Simulation summary

HSE06+SOC predicts that holes in ZnScRhO4 [Imma] has a highest power factor over relaxation time (300 K) of 9.0 ×10¹⁰ W/(m K² s), a highest power factor over relaxation time (600 K) of 25 ×10¹⁰ W/(m K² s) and a highest power factor over relaxation time (900 K) of 36 ×10¹⁰ W/(m K² s).

r²SCAN gives Co2Sn3 [R-3c] a states at the Fermi level per eV per atom of its element (Co 3d) of 0.54, a states at the Fermi level per eV per atom of its element (Sn 5s) of 0.043 and a states at the Fermi level per eV per atom of its element (Sn 5p) of 0.23.

r2SCAN+rVV10 gives KTlCeBr₆ [P4₂nm, no. 102] a field gradient Vzz (K) of 0.30 ×10²¹ V/m², a field gradient's asymmetry (K) of 0.20, a quadrupole coupling size (K) of 0.434 MHz, a highest NQR line (K) of 0.218 MHz, a field gradient Vzz (Tl) of 2.43 ×10²¹ V/m² and a field gradient's asymmetry (Tl) of 0.18.

r2SCAN+rVV10 shifted to the HSE06 gap predicts that Cs₄RbCuO₂Se [P4/mmm, no. 123] has a theoretical onset above band gap of 0.64 eV, an onset of direct absorption at 10 per μm of 3.83 eV, a direct absorption at 589 nm of 0.00 per μm and an efficiency of an ideal solar cell 0.5 μm thick by direct absorption of 3.4 %.

r²SCAN predicts that MnCuGaAl [Pmmm, no. 47] has a width of hyperbolic range of 0.00 eV and a mean interband ε2 from 800 to 2500 nm of 17.

r2SCAN+U predicts that Ag4CoF7 [P-1] has an electron mass (at 7° from b) of 21 m_e and an electron mass (at 23° from the normal to the bc plane) of 31 m_e.

r2SCAN+rVV10 predicts that amorphous AgSbSe (atomic ratio Ag:Sb:Se = 7:25:68) (remark: a learned potential made the glass; its conductivities tend to be high) has a Cahill-Pohl minimum thermal conductivity at 300 K of 0.28 W/(m K), a Cahill-Pohl minimum thermal conductivity at high temperature of 0.29 W/(m K), a longitudinal speed of sound of 2.36 km/s and a transverse speed of sound of 1.26 km/s.

r²SCAN gives Mg₅InGa₆ [Immm, no. 71] a bulk modulus of 54 GPa.

HSE06+SOC gives conduction electrons in Zn(HSO₄)₂ [P2₁/c, no. 14] a highest power factor over relaxation time (300 K) of 3.1 ×10¹⁰ W/(m K² s), a highest power factor over relaxation time (600 K) of 8.4 ×10¹⁰ W/(m K² s) and a highest power factor over relaxation time (900 K) of 15 ×10¹⁰ W/(m K² s).

HSE06+BSE predicts that CsNa2AsO4 [I-42m] has a binding energy of the lowest direct exciton of 1.105 eV, an energy of the lowest bright exciton of 4.071 eV and a refractive index at 589 nm with excitons of 1.765.

HSE06 gives the Zn self-interstitial (Znᵢ) in 8H-ZnS (remark: further charges may be stable) a transition level above valence band (+2/+1) of 2.34 eV, a transition level below conduction band (+2/+1) of 1.05 eV, a transition level above valence band (+1/0) of 2.45 eV and a transition level below conduction band (+1/0) of 0.93 eV.

PET-OMAD-S+D3(BJ) (machine-learned potential) predicts that GaAl5As6 [P-4m2] has a mean lattice thermal conductivity at 300 K of 34.80 W/(m K), a lattice thermal conductivity across the c axis at 300 K of 37.48 W/(m K), a lattice thermal conductivity along the c axis at 300 K of 29.43 W/(m K) and a mean lattice thermal conductivity at 300 K with a single isotope of each element of 34.98 W/(m K).